We ran DFT-HSE06 on NaTb(SO4)2·H2O [P3121] (remark: 4f levels left out) and found that its theoretical band gap is 7.87 eV.
We ran DFT-r2SCAN on Sc6Ru5In [#71] and found that its resistivity times mean free path along worst axis is 19.9 ×10⁻¹⁶ Ω m².
We ran r2SCAN+D3(BJ)-ATM+SOC on ThSi2-type YSi2 (+3% uniaxial strain along [100], other dimensions held) and found that its density of states within about 0.2 eV of the Fermi level is 0.420 states/eV per atom, its energy relative to the unstrained cell is 6.623 meV/atom and its uniaxial stress, positive in tension is 3.315 GPa.
We ran r2SCAN with spin–orbit coupling on holes in CdGa4As4Se [#160] (remark: The undoped crystal's own electrons and holes change the coefficient by 10 μV/K or more up to 10¹⁸ per cm³ at 900 K, and the second set's often at heavier doping and lower temperature too. Those values hang on the gap, and on giving electrons and holes the same relaxation time. r2SCAN usually makes a gap too narrow. HSE06 gives these bands a gap of 1.04 eV) and found that its Seebeck coefficient at 600 K (doping 1e+18 per cm³) is 509 μV/K, its Seebeck coefficient at 600 K (doping 1e+19 per cm³) is 319 μV/K, its Seebeck coefficient at 600 K (doping 1e+20 per cm³) is 163 μV/K and its Seebeck coefficient at 600 K (doping 1e+21 per cm³) is 74 μV/K.
When BaAs2O6 [#15] is calculated with DFT-HSE06, the theoretical band gap is 5.00 eV.
When CrO2 [Pbcn] is calculated with DFT-r2SCAN, the shear modulus is 128 GPa and the Young's modulus is 326 GPa.
When LaZrAu2Ga2 [#187] is calculated with DFT-r2SCAN, the unscreened plasma energy of free electrons is 3.39 eV, the least unscreened plasma energy over polarisations is 3.14 eV, the lowest plasmon is 13.16 eV, the sunlight absorbed by an opaque piece is 49 %, the daylight through a 10 nm film is 24 % and the width of hyperbolic range is 0.00 eV.
We ran DFT-r2SCAN on Mg6Zn5In [#10] and found that its interband ε2 (3 eV) is 7.3 and its interband ε2 (5 eV) is 1.2.
We ran DFT-PBEsol on SrAl2PtO6 [#148] and found that its bulk modulus is 120 GPa.
When N at the O position in Ca2(Se2O5)(SeO3) [#2] (site 2i at 0.25 0.07 0.96) is calculated with r2SCAN with HSE06 band edges, the zero phonon line (electron capture at charge 0) is 2.61 eV, the relaxation energy (electron capture at charge 0) is 1.34 eV, the mean phonon energy (electron capture at charge 0) is 47 meV, the classical barrier to nonradiative capture (electron capture at charge 0) is 0.30 eV, the emission peak if radiative (electron capture at charge 0) is 1.27 eV and the emission width at 300 K (electron capture at charge 0) is 0.70 eV.
We ran DD-RSH-CAM on Ca5V4O15 [P321] and found that its theoretical excess of the least direct gap over the band gap by DD-RSH-CAM is 0.03 eV.
We ran DFT-r2SCAN on CeOsSi3 [#107] and found that its resistivity times mean free path along worst axis is 33.6 ×10⁻¹⁶ Ω m².